r²SCAN predicts that orthorhombic AlMgSr in Pnma has a unit-cell volume (12 atoms) of 346.2 Å³.
r²SCAN predicts that monoclinic TiWSiGe3 in C2 has a volume of the unit cell of 180.6 Å³ and a number of atoms in the cell of 12.
GGA-PBEsol predicts that beta-HgS has a unit cell volume of 204.2 Å³, a number of formula units Z of 4 and a volume per atom of 25.53 Å³.
GGA-PBEsol predicts that cubic VB in Fm-3m has a unit cell volume of 76.39 Å³ and a number of formula units Z of 4.
r2SCAN+U predicts that tetragonal MnCoLiO4 in P4122 has a volume of the unit cell of 259.6 Å³ and a number of atoms in the cell of 28.
r2SCAN+U predicts that Sr2PuO4 in Pbam has a volume of the conventional unit cell (14 atoms) of 226.7 Å³ and a volume per atom of 16.19 Å³.
GGA-PBEsol gives monoclinic ZrSiO4 in P2/c a volume of the conventional unit cell of 134.2 Å³, a number of formula units Z of 2 and a volume per atom of 11.19 Å³.
r²SCAN gives Ag5Se2F2 in C2/m a volume of the unit cell (18 atoms) of 344.0 Å³.
GGA-PBE predicts that cubic Cu2NiPd3B in Fd-3m has a unit cell volume of 1404 Å³ and a number of atoms in the cell of 112.
GAM predicts that tetragonal In in I4/mmm has a cell volume of 54.72 Å³ and a number of atoms in the cell of 2.
r2SCAN+rVV10 predicts that rhombohedral Sr8As3PBr4 in R-3m has a cell volume (hexagonal axes, 48 atoms) of 1547 Å³ and a volume per atom of 32.23 Å³.
r²SCAN predicts that orthorhombic AlZnAg14 in Amm2 has a conventional cell volume (32 atoms) of 542.7 Å³.
r²SCAN gives cubic CdCu22Ca6 in Fm-3m a unit cell volume of 1833 Å³ and a number of formula units Z of 4.
r2SCAN+D4 gives scheelite-type WPbO4 a conventional cell volume of 361.0 Å³, a number of formula units Z of 4 and a volume per atom of 15.04 Å³.
GGA-PBEsol predicts that cubic WVNb2 in Fm-3m has a volume of the unit cell of 255.2 Å³, a number of formula units Z of 4 and a volume per atom of 15.95 Å³.
r²SCAN gives hexagonal In3Ac in P63/mmc a conventional cell volume of 233.8 Å³, a number of formula units Z of 2 and a volume per atom of 29.23 Å³.
GGA-PBEsol gives hexagonal WSi2 in P6222 a volume of the unit cell (9 atoms) of 120.2 Å³.
GGA-PBEsol gives cubic NiScAs in F-43m a cell volume V of 191.1 Å³, a number of atoms in the cell of 12 and a volume per atom of 15.92 Å³.
MACE-MPA-0 (machine-learned potential) gives monoclinic TiZrO4 in P21 a unit cell volume (12 atoms) of 133.5 Å³ and a volume per atom of 11.12 Å³.
MS-PBEl gives tetragonal AlPt2Cd in P4/mmm a volume of the unit cell of 62.24 Å³, a number of atoms in the cell of 4 and a volume per atom of 15.56 Å³.
r²SCAN gives orthorhombic Sr5O4 in Pmmn a unit-cell volume of 1498 Å³ and a number of formula units Z of 8.
GGA-PBE predicts that cubic TiZrCaSrO6 in F-43m has a unit cell volume (40 atoms) of 524.9 Å³.
MACE-MPA-0 (machine-learned potential) gives KFePb2O6 in R3 (remark: not the ground state; doubtful: it relaxed to a cell whose proportions differ from the given one's by over 8%) a cell volume (hexagonal axes) of 437.7 Å³ and a number of atoms in the cell of 30.
SCAN+rVV10 predicts that orthorhombic TiSi in Cmmm has a conventional cell volume (4 atoms) of 58.12 Å³.